Calculations on Pb$_5$Zn$_8$S$_8$ (P3m1) with r²SCAN, for the best-conducting or the mean polarisation (remark: above a zero of ε1 at 3.22 eV that is too damped to count) yield an energy of the lowest plasmon for the best-conducting or the mean polarisation of 15.78 eV.

With r²SCAN+D4, for the best-conducting or the mean polarisation, we obtain for Ac$_2$GeTe$_7$ (Cmm2) an energy of the lowest plasmon for the best-conducting or the mean polarisation of 15.46 eV.

With r²SCAN, for the best-conducting or the mean polarisation, we obtain for Mg6PtAl2 (P-62m) an energy of the lowest plasmon for the best-conducting or the mean polarisation of 12.05 eV.

With r²SCAN+rVV10, for the best-conducting or the mean polarisation, we obtain for LiCaBiTe (P4/nmm) an energy of the lowest plasmon for the best-conducting or the mean polarisation of 2.27 eV.

Calculations on Pt$_4$Zn$_3$Ge$_3$Si$_2$ (P$\bar{4}$3m) with r²SCAN, for the best-conducting or the mean polarisation (remark: above a zero of ε1 at 2.83 eV that is too damped to count) yield an energy of the lowest plasmon for the best-conducting or the mean polarisation of 17.11 eV.

Calculations on AgO (Fm$\bar{3}$m) (wavelength: 633, thickness: 10) with r²SCAN, for the best-conducting or the mean polarisation yield an energy of the lowest plasmon for the best-conducting or the mean polarisation of 2.92 eV.

Calculations on LiPd (R-3m) (wavelength: 633, thickness: 10) with r²SCAN, for the best-conducting or the mean polarisation yield an energy of the lowest plasmon for the best-conducting or the mean polarisation of 6.81 eV.

Calculations on NaHg (Cmmm) with r²SCAN, for the best-conducting or the mean polarisation yield an energy of the lowest plasmon for the best-conducting or the mean polarisation of 2.18 eV.

Calculations on SrCuSi (P$\bar{6}$m2) (wavelength: 555, thickness: 10) with PBEsol, for the best-conducting or the mean polarisation (remark: above a zero of ε1 at 0.83 eV that is too damped to count) yield an energy of the lowest plasmon for the best-conducting or the mean polarisation of 2.88 eV.

With PBEsol, for the best-conducting or the mean polarisation, we obtain for BaPt$_2$Cd$_2$ (I4/mmm) (wavelength: 633, thickness: 10) an energy of the lowest plasmon for the best-conducting or the mean polarisation of 5.67 eV.

Calculations on Mg2Ga2N (P-3m1) (wavelength: 376, thickness: 10) with r²SCAN+rVV10, for the best-conducting or the mean polarisation yield an energy of the lowest plasmon for the best-conducting or the mean polarisation of 12.88 eV.

Calculations on Sc3IrC4 (Immm) with r²SCAN, for the best-conducting or the mean polarisation yield an energy of the lowest plasmon for the best-conducting or the mean polarisation of 13.34 eV.